At the r2SCAN level, trigonal CNSc3Sn [P-3m1] shows a spin polarization of the current of 0.0 %.

According to r2SCAN, Hf2Cu on an InAlP2(001) substrate has an areal energy density of the interface of -0.42 J/m^2.

According to r2SCAN, monoclinic CNb4S5 [C2/m] has a mean interband ε″ (800–2500 nm) of 10.

According to r2SCAN, cubic H3LiRh [Pm-3m] has a real part of the dielectric function at 633 nm of -4.4 and an Im(ε) at 633 nm of 4.8.

According to r²SCAN+rVV10, Y6Si2Te3Se [C2/m] has an absorption cross section per unit volume of a small sphere in water from 400 to 700 nm of 15 μm²/μm³ and an absorption cross section per unit volume of a small sphere in water from 700 to 1350 nm of 8.8 μm²/μm³.

According to r²SCAN+rVV10, triclinic C7H7Cl2CuN7 [P-1] has an E_hull of 389 meV per atom, a cohesion energy of 4.55 eV per atom and a mass per unit volume of 1.91 g cm⁻³.

According to r2SCAN, TaIr3 [P63/mmc] has a Ta 5d partial density of states at the Fermi level per eV per Ta atom of 0.11 and an Ir 5d partial density of states at the Fermi level per eV per Ir atom of 0.35.

According to r²SCAN with spin–orbit coupling, monoclinic B2O6RbSb [Cc] has an energy separation of the spin-split valence bands of 0.00 meV and a conduction-band spin splitting Δc of 0.00 meV.